{"formula": "Sr2HfTiO6", "sg": "No. 123", "xc": "GGA-PBEsol", "volume of the conventional unit cell [Å³]": 129.5, "number of formula units Z": 1}
{"formula": "VSnO4", "sg": "No. 109", "xc": "MACE-MPA-0 (machine-learned potential)", "volume of the conventional unit cell (Z = 4) [Å³]": 273.8, "volume per atom [Å³]": 11.41}
{"formula": "BaSi", "sg": "No. 63", "xc": "optB88-vdW", "volume of the conventional unit cell [Å³]": 252.5, "number of atoms in the cell": 8, "volume per atom [Å³]": 31.56}
{"formula": "Cs3Au2I", "sg": "No. 15", "xc": "GGA-PBEsol", "volume of the conventional unit cell (Z = 4) [Å³]": 1175, "volume per atom [Å³]": 48.95}
{"formula": "MoSbS4", "sg": "No. 2", "xc": "r2SCAN+rVV10", "volume of the conventional unit cell (72 atoms) [Å³]": 1521}
{"formula": "VSn3S6Se2", "sg": "No. 5", "xc": "GGA-PBEsol", "volume of the conventional unit cell (Z = 2) [Å³]": 552.5}
{"formula": "KRb3I4Br2Cl2", "sg": "No. 1", "xc": "GGA-PBEsol", "volume of the conventional unit cell [Å³]": 495.3, "number of atoms in the cell": 12, "volume per atom [Å³]": 41.27}
{"formula": "GeSi2Te5", "sg": "No. 12", "xc": "r2SCAN+rVV10", "volume of the conventional unit cell [Å³]": 1089, "number of atoms in the cell": 32}